Within HSE06, ZnO in P3m1 (-1.2% biaxial strain in the (0001) plane) is found to have a lowest ω_opt(Γ) (< 0 if imaginary) of 58.62 cm-1.

CrF6K in R-3 was studied in HSE06, where its theoretical energy gap equals 2.82 eV.

Within r²SCAN, AuCaInY in P4mm is found to have an In 5p orbital occupancy per atom of 2.6 and a centre of gravity of the occupied In 5p states with respect to the Fermi energy of -1.71 eV.

Cd0.6875Mg0.3125S0.625Te0.375/GaSb, (110) orientation, at the in-plane lattice constant of ZnTe was studied in HSE06 + SOC (remark: this method failed a lab check: barrier for electrons), where its CBM of the second layer relative to the first layer equals 0.373 eV.

FeO8PaV2 in Cm was studied in r²SCAN+U, where its absolute value of the spin moment μS at the Fe site (SOC included) equals 3.42 μB and its total spin mag. moment incl. SO coupling equals 3.00 μB per formula unit.

C2GaTa3 in P63/mmc was studied in r²SCAN, where its formation energy from the elements equals -0.63 eV per atom.

Within r²SCAN, CoGaMn2 in Imm2 is found to have a maximum sphere-projected spin moment of 3.53 μB.

Within r²SCAN, LiNiS5U2 in Cmc21 is found to have a DOS at the Fermi level (SOC included) of 0.45 per eV per atom.

the (001) As2LaNi2 surface in I4/mmm (NM calculation) was studied in r²SCAN, where its E_vac − EF equals 2.15 eV.

La4P3 in I-43d was studied in r²SCAN+rVV10, where its average volume per atom equals 25.9 Å3/atom.

Within HSE06, interstitial Sn in O20Sn9Ti in C2/m (remark: further charges may be stable) is found to have a (2+/+) charge transition level above the VBM of 3.20 eV, a (2+/+) charge transition level below the CBM of 0.07 eV, a (+/0) charge transition level above the VBM of 3.25 eV and a (+/0) charge transition level below the CBM of 0.02 eV.

Within PBEsol, Nb3WMo4 in P4/mmm is found to have a room-temperature resistivity of 4.7 μΩ·cm.

rock-salt praseodymium monophosphide was studied in r²SCAN+rVV10, where its dNN(Pr–P) equals 2.97 Å.

Within r²SCAN, BaGeRh in P21/c is found to have a Ge 4p orbital occupancy per atom of 3.2 and a centre of gravity of the occupied Ge 4p states with respect to the Fermi energy of -2.49 eV.

PdPtTa2 in Cmmm (biaxially strained by +0.5% in the (001) plane) was studied in r²SCAN, where its d_max from Pt to its first coordination shell equals 2.859 Å and its out-of-plane strain normal to (001) equals -0.301 %.

P63/mmc Er(0001) on Fm-3m PbSe(100) was studied in r²SCAN+rVV10 (remark: this method failed a lab check: work of separation), where its interface separation energy equals 2.21 J/m2.